Simulation summary

- Ba₂PdSbO₆ [No. 225]: r²SCAN hull distance 38 meV per atom, cohesive energy 4.77 eV per atom, DOS at the Fermi level 0.13 per eV per atom, γ_bare 3.0 mJ/(mol K²), D_calc 7.22 g/cc, formation enthalpy with spin-orbit coupling -1.990 eV per atom
- ZrTaGa [No. 129]: r²SCAN hull distance 26 meV per atom, cohesive energy 5.95 eV per atom, DOS at the Fermi level 0.78 per eV per atom, γ_bare 5.49 mJ/(mol K²), D_calc 9.98 g/cc, formation enthalpy with spin-orbit coupling -0.457 eV per atom
- Cm₄BCl₅ [No. 12]: r²SCAN+rVV10 hull distance 16 meV per atom, cohesive energy 4.78 eV per atom, DOS at the Fermi level 0.11 per eV per atom, γ_bare 0.31 ×10⁻⁴ k_B/K per atom, D_calc 7.60 g/cc, M_tot 0.00 μB per formula unit
- Pd₄Au₃Bi [No. 139]: r²SCAN hull distance 15 meV per atom, cohesive energy 3.78 eV per atom, DOS at the Fermi level 0.38 per eV per atom, γ_bare 7.12 mJ/(mol K²), D_calc 14.82 g/cc, formation enthalpy with spin-orbit coupling -0.128 eV per atom
- Ba₃Mg₄In₂ [No. 12]: r²SCAN hull distance 82 meV per atom, cohesive energy 2.22 eV per atom, DOS at the Fermi level 0.78 per eV per atom, γ_bare 16.65 mJ/(mol K²), D_calc 3.88 g/cc
- YSc₅ [No. 189]: r²SCAN hull distance 22 meV per atom, cohesive energy 4.02 eV per atom, DOS at the Fermi level 0.81 per eV per atom, γ_bare 11.46 mJ/(mol K²), D_calc 3.30 g/cc
- CePtIn₄ [No. 63]: r²SCAN hull distance 2 meV per atom, cohesive energy 3.86 eV per atom, DOS at the Fermi level 0.36 per eV per atom, γ_bare 5.04 mJ/(mol K²), D_calc 9.23 g/cc, formation enthalpy with spin-orbit coupling -0.649 eV per atom
- V4WMo4 [I4/mmm]: r²SCAN hull distance 14 meV per atom, cohesive energy 5.58 eV per atom, DOS at the Fermi level 0.67 per eV per atom, γ_bare 14.13 mJ/(mol K²), D_calc 9.83 g/cc, formation enthalpy with spin-orbit coupling -0.109 eV per atom
- TiNiGa [P-6m2]: r²SCAN hull distance 69 meV per atom, cohesive energy 4.57 eV per atom, DOS at the Fermi level 0.48 per eV per atom, γ_bare 3.36 mJ/(mol K²), D_calc 7.09 g/cc
- TiPd2Zn3 [P4mm]: r²SCAN hull distance 73 meV per atom, cohesive energy 3.31 eV per atom, DOS at the Fermi level 0.42 per eV per atom, γ_bare 5.94 mJ/(mol K²), D_calc 8.71 g/cc
- Mg₆Pd₅Au [No. 65]: r²SCAN hull distance 2 meV per atom, cohesive energy 3.55 eV per atom, DOS at the Fermi level 0.36 per eV per atom, γ_bare 10.1 mJ/(mol K²), D_calc 7.57 g/cc, formation enthalpy with spin-orbit coupling -0.698 eV per atom
- LaNiNb₂N₄ [No. 63]: r²SCAN hull distance 65 meV per atom, cohesive energy 6.20 eV per atom, DOS at the Fermi level 0.11 per eV per atom, γ_bare 2.08 mJ/(mol K²), D_calc 7.77 g/cc